hafnium tetrachloride (HfCl₄) (space group P2/c); PBE+D3(BJ) (remark: doubtful); unit cell volume: 272.8 Å³; number of atoms in the cell: 10; volume per atom: 27.28 Å³